First-principles data

According to r²SCAN, Y6C4Te in Cmcm, orthorhombic has a resistivity–mean free path product along the worst axis of 172 ×10⁻¹⁶ Ω m².
At the r²SCAN level, Zr6PtSn2 in P-62m, hexagonal shows a resistivity–mean free path product along the worst axis of 36.9 ×10⁻¹⁶ Ω m².